DFT results

intermetallic V₁₂Ir₃Rh in #202 by mBEEF (remark: doubtful: it includes the strain energy of another functional's geometry) → formation energy -0.5 eV per atom
lanthanum antimonide LaSb₃ in #221 by r2SCAN+rVV10 → formation energy -0.7 eV per atom
Mn2Fe4Ga2C in P4/mmm by r2SCAN → formation energy -0.1 eV per atom
Bi2Zn2Mn3In4Te7Se in Pmm2 by r2SCAN+rVV10 → formation energy -0.4 eV per atom